* CsDyZnTe3 [Cmcm]: r²SCAN calculated density 5.60 g/cm3, formation energy ΔE_cp relative to the most competing phases -25 meV/atom [experiment: density = 5.803 g/cm³ (orthorhombic, 153 K, calculated from X-ray cell)]
* AgRb₂F₆ [I4/mmm, tetragonal]: r²SCAN hole eff. mass (ab plane) 29 m₀, effective mass of holes in the c direction 30 m₀